{"compound": "Mg₃RhO₆", "space_group": "#206", "method": "DFT-r2SCAN", "formation energy [eV/atom]": -1.9}
{"compound": "A15 Zr₃Au", "space_group": "#223", "method": "PBEsol+SOC", "electronic density of states near the Fermi level (within about 0.2 eV) [states/eV per atom]": 1.067}
{"compound": "Y₆InAs₂Se₃", "space_group": "#12", "method": "r2SCAN+rVV10", "G-modulus [GPa]": 46.3, "modulus of elasticity in tension [GPa]": 115, "Poisson's coefficient ν": 0.24, "mass density [g/cm^3]": 5.73, "bulk modulus [GPa]": 75.1, "universal anisotropy": 1.1}
{"compound": "Ca₂Al(OH)₆Br·2H₂O", "space_group": "#2", "method": "r2SCAN+rVV10", "E_hull [meV atom⁻¹]": 0.0, "crystal binding energy relative to isolated atoms [eV/atom]": 4.32, "mass density [g/cm^3]": 2.39, "expt.": "Ca2Al(OH)6Br(H2O)2 (bromoaluminate AFm, R-3): density = 2.303 g/cm³ (X-ray diffraction)"}
{"compound": "LaNiZn", "space_group": "#12", "method": "DFT-r2SCAN", "spectral width of the indefinite-permittivity range [eV]": 0.00, "⟨ε_2^inter⟩ (800–2500 nm)": 40}
{"compound": "MgVF₆", "space_group": "#2", "method": "r2SCAN+U and HSE06", "electronic dielectric constant": 2.25, "ionic permittivity": 3.89, "optical index n": 1.50, "double refraction": 0.012, "below-bandgap Fresnel reflectance": 0.040, "electronic contribution to the polarizability [Å³ per formula unit]": 7.03}
{"compound": "SrHg₃", "space_group": "#194", "system": "(101̄0) surface plane, terminated by 2 Hg, with Hg beneath", "method": "DFT-r2SCAN", "E_vac − E_F [eV]": 3.6}
{"compound": "RbAgYBr₆", "space_group": "#5", "method": "r2SCAN+rVV10 shifted to the HSE06 gap", "long-wavelength limit of the optical refractive index n_∞": 2.01, "electronic dielectric constant": 4.02, "n(589 nm)": 1.77, "long-wavelength birefringence": 0.344, "589 nm birefringence": 0.541, "direct-transition absorption onset at α = 1 × 10⁴ cm⁻¹ [eV]": 1.26}